Simulation summary

compound & symmetry & functional & remark & result \\
\hline
Mn$_{5}$SrCl$_{12}$ & C2/m & r2SCAN+U+rVV10 & - & hull distance 36 meV per atom; calculated density 3.02 g cm⁻³ \\
NpAgLi$_{2}$O$_{6}$ & C2/m & DFT-r2SCAN & - & hull distance 72 meV per atom; cohesive energy per atom 4.65 eV/atom; calculated density 6.08 g cm⁻³; formation energy E$_{f}$ calculated with spin–orbit coupling (SOC) -1.946 eV/atom \\
OsNF$_{3}$ & Cmcm & r2SCAN+rVV10 & - & hull distance 21 meV per atom; cohesive energy per atom 4.60 eV/atom; calculated density 7.41 g cm⁻³; formation energy E$_{f}$ calculated with spin–orbit coupling (SOC) -1.394 eV/atom \\
PuLaTl$_{2}$S$_{4}$ & P2/m & r2SCAN+rVV10 & - & hull distance 9 meV per atom; cohesive energy per atom 4.74 eV/atom; calculated density 6.84 g cm⁻³; formation energy E$_{f}$ calculated with spin–orbit coupling (SOC) -1.576 eV/atom \\
BaIn2Te2S2 & Cccm & r2SCAN+rVV10 & - & hull distance 46 meV per atom; cohesive energy per atom 3.77 eV/atom; calculated density 4.88 g cm⁻³; formation energy E$_{f}$ calculated with spin–orbit coupling (SOC) -1.098 eV/atom \\
La2CuCoO6 & R-3 & r2SCAN+U & - & hull distance 3 meV per atom; calculated density 7.08 g cm⁻³ \\
Sr2GdWO6 & C2/m & r2SCAN+U & - & hull distance 32 meV per atom; calculated density 7.11 g cm⁻³ \\
Bi$_{2}$TbNa$_{3}$S$_{6}$ & C2/m & DFT-r2SCAN & 4f levels left out & hull distance 0.0 meV per atom; calculated density 4.92 g cm⁻³; formation energy E$_{f}$ calculated with spin–orbit coupling (SOC) -1.249 eV/atom \\
La$_{2}$Sr$_{3}$Ge$_{4}$ & P2$_{1}$/c & DFT-r2SCAN & - & hull distance 0.0 meV per atom; cohesive energy per atom 4.06 eV/atom; calculated density 5.11 g cm⁻³ \\
glaserite-type rubidium lutetium double phosphate & - & DFT-r2SCAN & - & hull distance 0.0 meV per atom; cohesive energy per atom 5.36 eV/atom; calculated density 4.63 g cm⁻³ \\
RbTlNbBr6 & C2/c & r2SCAN+rVV10 & - & hull distance 83 meV per atom; cohesive energy per atom 3.30 eV/atom; calculated density 4.30 g cm⁻³; formation energy E$_{f}$ calculated with spin–orbit coupling (SOC) -1.181 eV/atom \\
Rb3LiCr2O8 & P-3m1 & DFT-r2SCAN & - & hull distance 24 meV per atom; cohesive energy per atom 4.52 eV/atom; calculated density 3.63 g cm⁻³ \\
PmPaSe4 & C2/m & r2SCAN+rVV10 & 4f levels left out & hull distance 53 meV per atom; calculated density 6.15 g cm⁻³ \\
LiCeYS4 & Imma & r2SCAN+rVV10 & - & hull distance 84 meV per atom; cohesive energy per atom 5.26 eV/atom; calculated density 3.43 g cm⁻³ \\
Tl3PdF6 & I4/m & DFT-r2SCAN & - & hull distance 57 meV per atom; cohesive energy per atom 3.34 eV/atom; calculated density 7.52 g cm⁻³; formation energy E$_{f}$ calculated with spin–orbit coupling (SOC) -1.719 eV/atom \\
ZnNa$_{3}$H$_{5}$ & I4/mcm & DFT-r2SCAN & - & hull distance 8 meV per atom; cohesive energy per atom 2.06 eV/atom; calculated density 2.10 g cm⁻³ \\
Cu$_{2}$CeLaO$_{2}$Se$_{2}$ & P4mm & DFT-r2SCAN & - & hull distance 23 meV per atom; cohesive energy per atom 5.50 eV/atom; calculated density 6.90 g cm⁻³ \\
Mn$_{3}$GeI$_{8}$ & R$\bar{3}$m & r2SCAN+U+rVV10 & - & hull distance 2 meV per atom; calculated density 5.03 g cm⁻³; formation energy E$_{f}$ calculated with spin–orbit coupling (SOC) -0.694 eV/atom \\
Zn$_{2}$CdTe$_{3}$ & Cc & r2SCAN+rVV10 & - & hull distance 5 meV per atom; cohesive energy per atom 2.56 eV/atom; calculated density 5.75 g cm⁻³; formation energy E$_{f}$ calculated with spin–orbit coupling (SOC) -0.514 eV/atom \\
LiNaKI$_{3}$ & P2$_{1}$/m & r2SCAN+rVV10 & - & hull distance 25 meV per atom; cohesive energy per atom 2.83 eV/atom; calculated density 3.45 g cm⁻³; formation energy E$_{f}$ calculated with spin–orbit coupling (SOC) -1.471 eV/atom \\
NaCsSe & P4/nmm & r2SCAN+rVV10 & - & hull distance 0.0 meV per atom; cohesive energy per atom 2.88 eV/atom; calculated density 3.96 g cm⁻³ \\
Ba$_{3}$P$_{2}$Se$_{4}$O$_{4}$ & P$\bar{1}$ & DFT-r2SCAN & - & hull distance 0.0 meV per atom; cohesive energy per atom 4.87 eV/atom; calculated density 4.72 g cm⁻³ \\
Lu2Cu(SO4)2(TeO3)2 & P-1 & DFT-r2SCAN & - & hull distance 0.0 meV per atom; cohesive energy per atom 4.95 eV/atom; calculated density 5.38 g cm⁻³; formation energy E$_{f}$ calculated with spin–orbit coupling (SOC) -1.954 eV/atom \\
VCaRb$_{2}$Cl$_{6}$ & Fm$\bar{3}$m & r2SCAN+U+rVV10 & - & hull distance 20 meV per atom; calculated density 2.90 g cm⁻³ \\